| compound | functional | mean-field transition temperature T$_{MF}$ without 4f moments [K] | θ$_{CW}$ without 4f moments [K] | bandwidth of the spin-wave dispersion [meV] |
|---|---|---|---|---|
| Sm-211 (BaSm$_{2}$CuO$_{5}$) | r²SCAN+U | 25 | -27 | 14 |